Simulation summary

compound & space group & case & method & remark & result \\
\hline
Ti$_2$CoIr$_2$CuGa$_2$ & P$\bar{4}$m2, no. 115 & - & r2SCAN & - & total DOS at the Fermi energy calculated with SOC 0.56 per eV per atom \\
TiSi/InP(110) Schottky junction & - & - & r2SCAN & - & interfacial energy σ 0.458 J/m2 \\
MgO & Fm$\bar{3}$m, no. 225 & lithium-on-magnesium substitution (Li$_\text{Mg}$) & r²SCAN with HSE06 band edges & further charges may be stable & E$_{ZPL}$ (electron capture, initial charge 0) 5.33 eV; reorganisation energy λ for electron capture by a centre of charge 0 1.17 eV; mean phonon energy of the q → q − 1 electron-capture transition with q = 0 70 meV; Huang–Rhys factor S (lower bound, electron capture, q = 0) 16.9; classical barrier for electron capture by multiphonon emission at a center of charge 0 3.67 eV; E$_{em}$ (radiative e⁻ capture, initial charge 0) 4.15 eV \\
Tl2Pu2TeSe6 & C2/m & - & r²SCAN+rVV10 & - & V/N 31.2 Å³/atom \\
cubic BaNbO$_3$ & - & - & r2SCAN & - & stiffness matrix element C$_{11}$ 346 GPa; stiffness matrix element C$_{12}$ 105 GPa; stiffness matrix element C$_{44}$ 86.9 GPa \\
antiperovskite Mg$_3$NBi & - & - & PBEsol & - & lowest q = 0 optical phonon frequency ν$_{opt}$ (minus sign if imaginary) 139.5 cm⁻¹; birefringence (n$_e$ − n$_o$) 0.000 \\
CdP$_4$ & P2$_1$/c, no. 14 & - & phonons at Γ and the response to a field (r²SCAN+rVV10) & - & total (electronic + ionic) dielectric constant passed to AMSET 20.9; effective polar-mode energy E$_{po}$ 11 meV \\
half-Heusler YNiSb(110) contacted by monoclinic CuAl(11$\bar{2}$) & - & - & r²SCAN+rVV10 with HSE06 band edges & this method failed a lab check: a barrier's change between two metals on one substrate & Schottky barrier Φ$_n$ 0.09 eV; Schottky barrier Φ$_p$ 0.31 eV \\
KLiPu$_2$Cl$_8$ & P2/m, no. 10 & - & r²SCAN+rVV10 shifted to the HSE06 gap & - & photon energy at which the direct absorption coefficient reaches 1 μm⁻¹ 4.40 eV; theoretical onset–gap separation (E$_{onset}$ − E$_{gap}$) 0.74 eV; photon energy at which the direct absorption coefficient reaches 10 μm⁻¹ 6.10 eV; direct absorption coefficient at 589 nm 0.00 per μm; ideal solar cell efficiency for a 0.5 μm thick absorber with direct absorption only 0.0 % \\
amorphous Ba–Si–Zr–La–O (11.5 at.% Ba, 11.5 at.% Si, 8.4 at.% Zr, 6.9 at.% La and 61.7 at.% O) & - & - & r²SCAN+rVV10 & a learned potential made the glass & amorphous limit of thermal conductivity (Cahill–Pohl) at 300 K 0.74 W/m·K; glass-limit thermal conductivity from Cahill's formula for T ≫ Θ$_D$ 0.80 W/m·K; longitudinal acoustic velocity 4.51 km s⁻¹; transverse speed of sound 2.27 km s⁻¹ \\
Sr3Al2Si2 & Immm & holes & HSE06 with spin–orbit coupling & - & Seebeck coefficient (1e+18 cm⁻³ doping, 300 K) -2 μV/K; Seebeck coefficient (1e+19 cm⁻³ doping, 300 K) -2 μV/K; Seebeck coefficient (1e+20 cm⁻³ doping, 300 K) -2 μV/K; Seebeck coefficient (1e+21 cm⁻³ doping, 300 K) -5 μV/K \\
NbPtPd$_4$ & P2/m, no. 10 & - & r²SCAN+rVV10 & - & density of electronic states g(E) within roughly 0.4 eV on either side of the Fermi level 0.643 states/eV per atom \\
TiFeRuSi & F$\bar{4}$3m, no. 216 & gallium-on-silicon substitution (Ga$_\text{Si}$), in the growth that favours it most & r²SCAN with HSE06 band edges & - & E$_{form}$ at the VBM (q = 0) 0.38 eV; E$_{form}$ at the VBM (q = -1) 0.38 eV \\
Rb3PmAc2Se6 & C2/m & - & r²SCAN+rVV10 & 4f levels left out & energy above the hull (EAH) 6 meV atom⁻¹; density ρ 5.33 g/cm3 \\
Zr6AsS2 & Pnnm & - & r2SCAN & - & sulfur 3p occupation number per atom 4.5; barycentre of the filled part of the S 3p band referenced to the Fermi energy -5.79 eV \\
Sr$_2$ZnIn$_2$ & Amm2, no. 38 & - & r2SCAN & - & worst-axis ρ$_{0λ}$ 24.8 ×10⁻¹⁶ Ω m² \\
NaLiZnS$_2$ & P3m1, no. 156 & - & PBEsol & - & static dielectric constant κ 9.5 \\
P21/c Ag2SiS3(001) on Fm-3m CaO(100) & - & - & r²SCAN+rVV10 with HSE06 band edges & - & hole barrier from Ag$_2$SiS$_3$ into CaO 0.120 eV; electron barrier from CaO into Ag$_2$SiS$_3$ -2.68 eV \\
Sr6TiO8 & Fm-3m & Co on Ti's site, in the growth that favours it most & r²SCAN with HSE06 band edges & further charges may be stable & E$_{form}$ at the VBM (q = 0) 0.92 eV; E$_{form}$ at the VBM (q = -1) 2.88 eV; E$_{form}$ at the VBM (q = -2) 5.73 eV \\
ordered Cd$_{0.8}$Zn$_{0.2}$Te & R3m, no. 160 & - & r²SCAN+rVV10 & - & cadmium 4d occupation number per atom 10; centre of gravity of the occupied Cd 4d states with respect to the top of the valence band -8.37 eV; zinc 3d occupation number per atom 10; centre of gravity of the occupied Zn 3d states with respect to the top of the valence band -6.85 eV; tellurium 5s occupation number per atom 1.9; centre of gravity of the occupied Te 5s states with respect to the top of the valence band -10.88 eV \\
Ca$_4$UN$_4$ & C2/m, no. 12 & - & r2SCAN & - & uranium 6d occupation number per atom 2.0; centre of gravity of the occupied U 6d states with respect to the top of the valence band -3.23 eV; uranium 5f occupation number per atom 2.7; centre of gravity of the occupied U 5f states with respect to the top of the valence band -1.36 eV; nitrogen 2p occupation number per atom 4.4; centre of gravity of the occupied N 2p states with respect to the top of the valence band -2.42 eV \\
SrIrNiP2 & I-4m2 & on the lattice of CaIrNiP2 & PBEsol & - & ρ(300 K) 45.3 μΩ-cm \\
BaGeTeO$_6$ & P312, no. 149 & holes & HSE06 with spin–orbit coupling & - & Seebeck coefficient (1e+18 cm⁻³ doping, 900 K) 872 μV/K; Seebeck coefficient (1e+19 cm⁻³ doping, 900 K) 674 μV/K; Seebeck coefficient (1e+20 cm⁻³ doping, 900 K) 476 μV/K; Seebeck coefficient (1e+21 cm⁻³ doping, 900 K) 278 μV/K \\
FeNiAs & Pm, no. 6 & - & r2SCAN & - & minimum nickel–arsenic bond distance d$_{min}$ 2.28 Å; minimum iron–arsenic bond distance d$_{min}$ 2.46 Å \\
Ta$_2$NbO$_7$F & Cmmm, no. 65 & holes & HSE06 with spin–orbit coupling & - & Seebeck coefficient (1e+18 cm⁻³ doping, 900 K) 795 μV/K; Seebeck coefficient (1e+19 cm⁻³ doping, 900 K) 597 μV/K; Seebeck coefficient (1e+20 cm⁻³ doping, 900 K) 399 μV/K; Seebeck coefficient (1e+21 cm⁻³ doping, 900 K) 206 μV/K \\
La2ZnTiO6 & P21/c & - & r2SCAN & - & pressure coefficient dω/dp of the highest optical phonon 6.4 cm-1/GPa; mode Grüneisen parameter of the highest-frequency phonon 1.49; γ$_{min}$ for phonon modes with ω ≥ 50 cm-1 -1.22; B$_0$ 164 GPa \\
LuBi$_2$O$_4$Br & P4/mmm, no. 123 & at 600 K & r2SCAN & - & median v$_g$ of heat-carrying phonons along the κ$_{max}$ direction 2.0 km s⁻¹; median τ$_{ph}$ (heat carriers, highest-κ direction) 5.1 ps \\
BaLaAuTe$_3$ & Cmcm, no. 63 & - & r²SCAN+rVV10 & - & bulk-to-shear modulus ratio 2.49; longitudinal sound velocity 2.91 km s⁻¹; transverse elastic wave velocity v$_t$ 1.49 km s⁻¹; average elastic wave velocity v$_m$ 1.67 km s⁻¹; Debye temperature (Θ$_D$) 154 K; glass limit of κ$_{lat}$ 0.32 W/m·K \\
CaAu$_2$Bi$_2$ & P2$_1$/m, no. 11 & - & r²SCAN+rVV10 & - & Fermi-level DOS projected onto Ca 3d orbitals (per eV per Ca atom) 0.11; Fermi-level DOS projected onto Au 5d orbitals (per eV per Au atom) 0.046; Fermi-level DOS projected onto Bi 6s orbitals (per eV per Bi atom) 0.025; Fermi-level DOS projected onto Bi 6p orbitals (per eV per Bi atom) 0.29 \\
Ra$_3$TiS$_5$ & I4/mcm, no. 140 & - & r²SCAN+rVV10 & - & electron density-of-states effective mass 2.3 mₑ; effective density of states in the conduction band at 300 K 9e+19 cm⁻³; energy difference between the first and second conduction bands 0.20 eV; hole eff. mass 1.1 mₑ; hole density-of-states effective mass 2.2 mₑ; effective DOS N$_v$ (T = 300 K) 8.2e+19 cm⁻³ \\
La2Ir3PtAl4 & P-4m2 & (100) surface, ending in LaIrPtAl2 over LaIr2Al2 & r2SCAN & - & work function φ 3.89 eV \\
Ba$_6$SrZr(BO$_3$)$_6$ & R$\bar{3}$, no. 148 & - & r2SCAN & - & wavenumber of the most intense infrared band 1134 cm⁻¹; maximum IR mode intensity 7013 km/mol; total IR intensity 26554 km/mol; maximum polar-mode LO frequency ω$_{LO}$ 1346 cm⁻¹ \\